When Cr [Im-3m] is calculated with PET-OMAD-S (machine-learned potential), the unit cell volume (2 atoms) is 22.20 Å³.
When NaSrLaZn₃O₆ [Pna2₁] is calculated with r²SCAN, the unit-cell volume (Z = 4) is 638.4 Å³ and the volume per atom is 13.30 Å³.